[DFT-PBEsol] K5AgAs2 (space group R-3m): enthalpy of formation = -0.3 eV per atom
[r²SCAN+rVV10] Bi2AuF12 (space group P-1): ΔE to next VB (same spin) = 0.44 eV
[DFT-r2SCAN] CuMnHfS4 (space group Imma): bulk modulus B = 82 GPa
[r²SCAN+U shifted to the HSE06 gap] ZnVO3 (space group P-1): photon energy at which the direct absorption coefficient reaches 1 μm⁻¹ = 2.86 eV, computed offset of the absorption onset above the band gap = 0.12 eV, photon energy at which the direct absorption coefficient reaches 10 μm⁻¹ = 3.19 eV, direct contribution to the absorption coefficient at 589 nm = 0.00 per μm, ideal PCE at 0.5 μm absorber thickness (direct transitions only) = 5.9 %
[r²SCAN+D3(BJ)] ordered In0.25Ga0.75S (space group R3m), neutral V(S) (site 2 of 4), 32-atom cell, from the pure elements: formation enthalpy = 2.2 eV
[r²SCAN+U+rVV10 shifted to the HSE06 gap] RbMnRhCl6 (space group P312): photon energy at which the direct absorption coefficient reaches 1 μm⁻¹ = 3.34 eV, computed offset of the absorption onset above the band gap = 0.09 eV, photon energy at which the direct absorption coefficient reaches 10 μm⁻¹ = 3.59 eV, direct contribution to the absorption coefficient at 589 nm = 0.00 per μm, ideal PCE at 0.5 μm absorber thickness (direct transitions only) = 2.0 %
[DFT-PBEsol] Sc2FeGa4Sn2 (space group I4/mmm), +0.75% biaxial strain in the (001) plane (remark: doubtful): average DOS within approximately ±0.2 eV of the Fermi level = 0.266 states/eV per atom
[DFT-r2SCAN] KAgCr2O7 (space group Pnma): E above hull = 0.0 meV per atom, cohesive energy = 4.50 eV per atom, density = 3.67 g/cm³
[r²SCAN+rVV10 with HSE06 band edges] I41/amd TiO2(101) on I-42d CuGaS2(110): valence band offset of TiO2 with respect to CuGaS2 = -2.71 eV, conduction band offset of TiO2 with respect to CuGaS2 = -1.31 eV
[DFT-PBEsol] InAl2P2As (space group I-4m2), -3.6% uniaxial strain along [110]: lowest ω_opt(Γ) (< 0 if imaginary) = 74.74 cm^-1, mean phonon thermal conductivity κph at a temperature of 300 K = 24.54 W/m·K, κ_lat ⊥ c at 300 K = 27.91 W/m·K, average lattice thermal conductivity of the isotopically pure crystal at 300 K = 24.60 W/m·K
[DFT-PBEsol] ScCu2Al3 (space group P6/mmm): average DOS within approximately ±0.4 eV of the Fermi level = 0.308 states/eV per atom, G_VRH = 77.65 GPa, aggregate Young's modulus Y (VRH) = 188.5 GPa, elastic modulus C11 = 198.0 GPa, elastic modulus C12 = 50.71 GPa, elastic modulus C13 = 65.24 GPa
[DFT-HSE06] ordered YRh2Al0.5Ga1.5 (space group Amm2): computed energy band gap = 0.0 eV
[HSE06 + SOC] AlAs/Al0.625In0.375P, strained to AlAs (110): conduction band offset of Al0.625In0.375P with respect to AlAs = -0.032 eV, valence band offset of AlAs with respect to Al0.625In0.375P = 0.220 eV, computed band gap Eg of AlAs = 1.992 eV, computed band gap Eg of Al0.625In0.375P = 2.181 eV
[DFT-HSE06] C7H8BrNO2 (space group P21/c): computed direct band gap = 3.89 eV, computed Eg^SOC = 3.83 eV
[DFT-HSE06] ordered In0.125Ga0.5Al0.375Sb (space group Cm), As(Sb) (site 2 of 8), 1 in 24: computed maximum bandgap in the neighbourhood of the Fermi energy = 0.945 eV, computed gap between the highest occupied and lowest unoccupied levels = 0.945 eV
[DFT-r2SCAN] Na2ZnS2 (space group Ibam): bulk modulus B = 36 GPa
[DFT-r2SCAN] Tm2Fe2Si2C (space group C2/m): elastic constant C44 = 76.7 GPa, elastic constant C55 = 92.3 GPa, elastic constant C66 = 111 GPa, elastic constant C15 = -16.5 GPa, elastic constant C25 = -2.2 GPa, elastic constant C35 = 20.8 GPa
[DFT-r2SCAN] FePtP (space group P4/nmm): principal EFG component Vzz at the Fe site = 3.95 ×10²¹ V/m², η of the EFG at Fe = 0.00, principal EFG component Vzz at the P site = -0.87 ×10²¹ V/m², η of the EFG at P = 0.00
[r²SCAN shifted to the HSE06 gap + SOC] KPbBiCl6 (space group P-31c): photon energy at which the direct absorption coefficient reaches 1 μm⁻¹ = 3.62 eV, computed offset of the absorption onset above the band gap = 0.21 eV, photon energy at which the direct absorption coefficient reaches 10 μm⁻¹ = 3.84 eV, direct contribution to the absorption coefficient at 589 nm = 0.00 per μm, ideal PCE at 0.5 μm absorber thickness (direct transitions only) = 0.9 %
[DFT-r2SCAN] Ba3Sb2O8 (space group R-3m), +2.4% biaxial strain in the (0001) plane (remark: without LO-TO splitting): top zone-centre optical mode = 776 cm^-1
[DFT-r2SCAN] Fe4SnP12 (space group Im-3): average QTAIM atomic volume of Fe = 10.1 Å³, average QTAIM atomic volume of Sn = 17.5 Å³, average QTAIM atomic volume of P = 15.2 Å³
[DFT-r2SCAN] YbCr2Al20 (space group Fd-3m): Im ε_inter at ħω = 0.5 eV = 151, Im ε_inter at ħω = 0.75 eV = 121, Im ε_inter at ħω = 1 eV = 89, Im ε_inter at ħω = 1.25 eV = 58, Im ε_inter at ħω = 1.5 eV = 45, Im ε_inter at ħω = 2 eV = 33
[r²SCAN+rVV10 shifted to the HSE06 gap] TlTbP2Se6 (space group P21): refractive index along the b axis at 589 nm = 3.04, refractive index at 589 nm in a direction 16° from the a axis = 3.04, RI at 589 nm (17° from the c axis) = 3.13
[GW (G0W0 from HSE06)] Pt8ReO4(PO4)(SO4)6 (space group P2): computed energy band gap = 2.8 eV